Computed values

[r2SCAN+rVV10 shifted to the HSE06 gap] AcCl₃ [P6₃/m]: zero-frequency electronic refractive index = 1.83, electronic part of the relative permittivity (ε_el) = 3.37, refractive index at 589 nm = 1.86, birefringence Δn at long wavelengths = 0.028, birefringence Δn at 589 nm = 0.030, Abbe number = 45
[PBEsol] CaAu₂Al [P6₃/mmc]: cell volume per atom = 20.1 Å3/atom